DFT results

When tetragonal Mg2GaSbN4 (I-42m) (temperature: 300) is calculated with DFT (r2SCAN), the lattice thermal conductivity along c at 300 K by the Boltzmann equation in r2SCAN is 66.96 W/(m K).
We ran DFT (r2SCAN) on wurtzite-derived Mg2SbN3 (temperature: 300) and found that its lattice thermal conductivity along c at 300 K by the Boltzmann equation in r2SCAN is 47.18 W/(m K).
We ran r2SCAN+rVV10 on tetragonal Mg2CuAgSb2 (I-4c2) (temperature: 300) and found that its lattice thermal conductivity along c at 300 K by the Boltzmann equation in r2SCAN is 0.89 W/(m K).
When rhombohedral Al2O3 (R-3) (temperature: 300) is calculated with DFT (r2SCAN), the lattice thermal conductivity along c at 300 K by the Boltzmann equation in r2SCAN is 11.55 W/(m K). In the lab, Al2O3 (sapphire, R-3c) shows a thermal conductivity of 0.4 W/(cm K) (single crystal, along c, 300 K).
We ran DFT (r2SCAN) on tetragonal Be2SnP2Se (I-4m2) (temperature: 300, grain: 20) and found that its lattice thermal conductivity along c at 300 K by the Boltzmann equation in r2SCAN is 17.76 W/(m K).
We ran DFT (r2SCAN) on orthorhombic LaLuO3 (Pnma) (temperature: 300) and found that its lattice thermal conductivity along c at 300 K by the Boltzmann equation in r2SCAN is 2.90 W/(m K).
We ran DFT (r2SCAN) on Ca2AgSc2Ge2O8(AsO4) (I41/acd) (temperature: 300) and found that its lattice thermal conductivity along c at 300 K by the Boltzmann equation in r2SCAN is 2.68 W/(m K).
We ran DFT (r2SCAN) on Be2GeSiN4 (I-4) (temperature: 300) and found that its lattice thermal conductivity along c at 300 K by the Boltzmann equation in r2SCAN is 110.43 W/(m K) and its rise in the lattice thermal conductivity in r2SCAN at 300 K with one isotope of each element is 16.4 %.
When orthorhombic Ac2Si2O7 (Pnma) (temperature: 300) is calculated with DFT (r2SCAN), the lattice thermal conductivity along c at 300 K by the Boltzmann equation in r2SCAN is 0.72 W/(m K).
We ran r2SCAN+rVV10 on tetragonal MgSnP2 (P-4m2) (temperature: 300) and found that its lattice thermal conductivity along c at 300 K by the Boltzmann equation in r2SCAN is 22.10 W/(m K) and its rise in the lattice thermal conductivity in r2SCAN with dispersion forces at 300 K with one isotope of each element is 6.9 %.